First-principles data

With r2SCAN+rVV10, we obtain for Sn<sub>2</sub>SiS<sub>4</sub> (space group P2<sub>1</sub>/m) an electrons per atom (filled shells, Sn 5s) of 1.9, a band centre from the valence band top (filled shells, Sn 5s) of -5.11 eV, an electrons per atom (filled shells, Sn 5p) of 1.6, an electrons per atom (filled shells, Si 3p) of 2.2, an electrons per atom (filled shells, S 3p) of 4.6 and a band centre from the valence band top (filled shells, S 3p) of -2.67 eV.
With r2SCAN meta-GGA, we obtain for scandium magnesium antimonide (ScMg<sub>2</sub>Sb) (space group P4/mmm) an electrons per atom (filled shells, Sc 3d) of 2.3, a band centre from the Fermi level (filled shells, Sc 3d) of -1.72 eV, an electrons per atom (filled shells, Sb 5s) of 1.7, a band centre from the Fermi level (filled shells, Sb 5s) of -10.54 eV, an electrons per atom (filled shells, Sb 5p) of 4.4 and a band centre from the Fermi level (filled shells, Sb 5p) of -3.92 eV.